Task: estimate the r2SCAN result for rhombohedral scandium vanadium oxide Sc$_{6}$VO$_{12}$ [R$\bar{3}$, rhombohedral].
Answer: volume per atom 11 Å3/atom

Q: What does AM05 give for a neutral Sr monovacancy ($\mathrm{V_{Sr}}$) in orthorhombic strontium copper indium sulfide SrCuInS$_{3}$ [Cmcm, orthorhombic] (supercell size: 36 atoms, reference: pure elements) (remark: doubtful: it includes the strain energy of another functional's geometry)?
A: The formation enthalpy is 5.0 eV.

Q: What does r2SCAN+rVV10 give for tetragonal copper molybdenum selenide Cu$_{2}$MoSe$_{4}$ [P$\bar{4}$2m, tetragonal] (temp. 600 K)?
A: The single-grain lattice thermal conductivity κ$_{l}$ (a axis, 100 nm grain) is 2.4 W m⁻¹ K⁻¹, the b-axis lattice thermal conductivity of a single 100 nm grain is 2.4 W m⁻¹ K⁻¹ and the single-grain lattice thermal conductivity κ$_{l}$ (c axis, 100 nm grain) is 0.42 W m⁻¹ K⁻¹.

Task: estimate the Boltzmann equation in PET-MAD, on a structure that the potential relaxed and DFT didn't result for rhombohedral Ir$_{2}$Sb$_{3}$As$_{3}$ [R$\bar{3}$, rhombohedral] (temperature: 300, grain: 50).
Answer: orientationally averaged lattice thermal conductivity κ$_{lat}$ with grain-boundary scattering (d = 50 nm, T = 300 K, ML potential, BTE) 3.86 W m⁻¹ K⁻¹

Task: estimate the r2SCAN result for Ta on Hf's site next to a vacancy of Hf in HfZrO4 [Pc] (an ordered alloy).
Answer: metastable (−/2−) level relative to the valence band maximum 1.03 eV and metastable (2−/3−) level relative to the valence band maximum 0.85 eV

Q: What does the study of a defect (r2SCAN+rVV10, against HSE06's band edges) give for F at an interstitial site ($\mathrm{F_{i}}$) in alpha-As$_{4}$S$_{4}$?
A: The defect formation energy E$_{f}$ (E$_{F}$ at midgap, most favorable chemical potentials) is 1.03 eV and the energy to form the interstitial from its elemental reservoir at a mid-gap Fermi level is -1.99 eV.

Q: What does r2SCAN+rVV10 give for tetragonal GeNbTe [P4/nmm, tetragonal]?
A: The lightness (L*) is 72, the a* coordinate in CIELAB color space is -2, the colour coordinate b* is -1 and the C* value in CIELAB color space is 2.

Task: estimate the r2SCAN+U result for quadruple perovskite BiMn$_{7}$O$_{12}$ [Cm, monoclinic].
Answer: first-neighbor distance r(Mn–O) 1.92 Å and first-neighbor distance r(Bi–O) 2.33 Å

Q: What does PET-OMAD-S (machine-learned potential) give for Ge3Sn3S2Se4 [P-3m1]?
A: The compression modulus is 58 GPa.

Q: What does r2SCAN give for Li4Al3Ge3O12I [P-43n] (remark: signs depend on the cell's orientation)?
A: The ionic Pockels tensor component r$_{41}$^ion is -0.28 pm/V.

Task: estimate the r2SCAN result for orthorhombic yttrium copper gallium germanide Y$_{2}$CuGaGe$_{2}$ [Pmm2, orthorhombic].
Answer: ε″ (interband, 0.5 eV) 27, ε″ (interband, 0.75 eV) 16, ε″ (interband, 1 eV) 13, ε″ (interband, 1.25 eV) 14, ε″ (interband, 1.5 eV) 21 and ε″ (interband, 2 eV) 19

Task: estimate the r2SCAN with spin–orbit coupling result for n-type carriers in tetragonal barium scandium fluoride Ba$_{3}$Sc$_{2}$F$_{12}$ [P4/mbm, tetragonal] (remark: The electrons are so heavy that they may hop rather than move in bands, which the calculation assumes).
Answer: Seebeck coefficient S at T = 300 K and doping concentration 1e+18 cm⁻³ -726 uV/K, Seebeck coefficient S at T = 300 K and doping concentration 1e+19 cm⁻³ -527 uV/K, Seebeck coefficient S at T = 300 K and doping concentration 1e+20 cm⁻³ -330 uV/K and Seebeck coefficient S at T = 300 K and doping concentration 1e+21 cm⁻³ -143 uV/K

Q: What does r2SCAN+rVV10 give for monoclinic europium cadmium antimonide Eu$_{11}$Cd$_{6}$Sb$_{12}$ [C2/m, monoclinic]?
A: The μ_0M_s is 1.03 T and the spin polarization P at the Fermi energy is 83 %.

Task: estimate the r2SCAN result for hexagonal V$_{4}$GaC$_{2}$Sb [P$\bar{6}$m2, hexagonal].
Answer: principal component of the electric field gradient at the antimony site -25.0 ×10²¹ V/m², quadrupole asymmetry parameter for antimony 0.00, Sb quadrupolar coupling magnitude 328 MHz and frequency of the uppermost Sb NQR line 98.4 MHz

Task: estimate the SevenNet-0+D3(BJ) (machine-learned potential) result for trigonal indium bismuth selenide In$_{2}$Bi$_{2}$Se$_{5}$ [P$\bar{3}$m1, trigonal] ((0001) in-plane biaxial strain of -1.5%).
Answer: volume per atom 26 Å3/atom

Q: What does r2SCAN give for trigonal nickel germanide NiGe$_{6}$ [P$\bar{3}$m1, trigonal]?
A: The volume per atom is 20 Å3/atom.

Q: What does r2SCAN+rVV10 give for the (100) surface of CsPt2Bi2 [C2/m]?
A: The work function φ is 1.5 eV.

Q: What does PBEsol give for La2TeH4 [R-3m]?
A: The lowest q = 0 optical phonon frequency ν$_{opt}$ (minus sign if imaginary) is 82.71 1/cm.

Q: What does r2SCAN give for cubic LiMg$_{2}$Tl intermetallic [Fm$\bar{3}$m, cubic]?
A: The elastic constant C$_{11}$ is 51.3 GPa, the elastic constant C$_{12}$ is 33.3 GPa and the elastic constant C$_{44}$ is 35.9 GPa.

Task: estimate the r2SCAN+rVV10 result for the (11$\bar{2}$0) surface plane of trigonal SiB$_{5}$CP$_{5}$ [P3m1, trigonal].
Answer: E$_{surf}$ 2.3 J m-2

Q: What does r2SCAN give for hexagonal CaIr$_{6}$Ge$_{3}$Si [P$\bar{6}$m2, hexagonal]?
A: The elastic constant C$_{11}$ is 370 GPa, the elastic constant C$_{12}$ is 163 GPa, the elastic constant C$_{13}$ is 164 GPa, the elastic constant C$_{33}$ is 335 GPa and the elastic constant C$_{44}$ is 108 GPa.

Task: estimate the HSE06 result for In4CaBi2 [C2/m].
Answer: computed band-gap energy 0.0 eV

Task: estimate the r2SCAN+rVV10 result for orthorhombic GeS [Pnma, orthorhombic] (strained +1.8% in shear between [010] and [001]) (remark: doubtful).
Answer: optical constant k at λ = 589 nm 0.371

Q: What does r2SCAN with spin–orbit coupling give for electrons in MgSi2B12 [Pnma]?
A: The Seebeck coefficient S at T = 900 K and doping concentration 1e+18 cm⁻³ is -671 uV/K, the Seebeck coefficient S at T = 900 K and doping concentration 1e+19 cm⁻³ is -473 uV/K, the Seebeck coefficient S at T = 900 K and doping concentration 1e+20 cm⁻³ is -279 uV/K and the Seebeck coefficient S at T = 900 K and doping concentration 1e+21 cm⁻³ is -118 uV/K.